First-principles data

Compound  Symmetry  Functional  Remark  Result
mercury zinc telluride (HgZn<sub>3</sub>Te<sub>4</sub>)  Pmn2<sub>1</sub>  r2SCAN+rVV10  -  unit cell volume 473.4 Å³; number of atoms in the cell 16; volume per atom 29.59 Å³
Ga<sub>2</sub>AlIn<sub>3</sub>S<sub>3</sub>Se<sub>3</sub>  Cm  r2SCAN+D3(BJ)  -  unit cell volume (Z = 2) 608.9 Å³; volume per atom 25.37 Å³
TiMgGeO<sub>5</sub>  Amm2  DFT-PBEsol  -  unit cell volume 353.6 Å³; number of atoms in the cell 32
La<sub>4</sub>Zn<sub>4</sub>Ge<sub>2</sub>InSn  Imm2  HSE12s  -  unit cell volume (24 atoms) 604.1 Å³
rhombohedral B<sub>4</sub>C  -  DFT (LDA)  -  unit cell volume (hexagonal axes) 322.2 Å³; number of formula units Z 9
zirconium titanium nitride (ZrTiN<sub>2</sub>)  C2/m  PET-OMat-S (machine-learned potential)  -  unit cell volume 175.7 Å³; number of formula units Z 4
alpha-MnTe  P6<sub>3</sub>/mmc  PET-OMat-S (machine-learned potential)  doubtful: it relaxed to a cell whose proportions differ from the given one's by over 8%  unit cell volume 93.00 Å³; number of atoms in the cell 4
6R-PbI<sub>2</sub>  R-3m  rev-vdW-DF2  -  unit cell volume (hexagonal axes, Z = 3) 384.8 Å³; volume per atom 42.76 Å³
GdS<sub>2</sub>Br<sub>2</sub>  P-1  r2SCAN+rVV10  -  unit cell volume (10 atoms) 319.2 Å³; volume per atom 31.92 Å³
intermetallic Ag<sub>5</sub>CuIn<sub>2</sub>  Pm  PBE+D3(BJ)  -  unit cell volume 138.7 Å³; number of atoms in the cell 8
potassium manganese vanadium fluoride (KMnVF<sub>6</sub>)  P312  CHGNet 0.3.0 (machine-learned potential)  -  unit cell volume (Z = 1) 152.4 Å³
cerium aluminum silicide (CeAlSi)  I4<sub>1</sub>md  DFT-r2SCAN  -  unit cell volume 263.8 Å³; number of formula units Z 4; volume per atom 21.98 Å³
rhombohedral AuBa2N  R-3m  r2SCAN+rVV10  -  unit cell volume (hexagonal axes, Z = 3) 330.5 Å³; volume per atom 27.54 Å³
Ba<sub>2</sub>SeTe  P4/mmm  DFT-PBEsol  -  unit cell volume 155.1 Å³; number of formula units Z 1; volume per atom 38.78 Å³
francium rubidium telluride (FrRbTe<sub>4</sub>)  P4/mmm  r2SCAN+rVV10  -  unit cell volume (Z = 1) 249.3 Å³; volume per atom 41.55 Å³
PtHfS<sub>3</sub>Te  P3m1  vdW-DF3-opt2  -  unit cell volume 136.6 Å³; number of atoms in the cell 6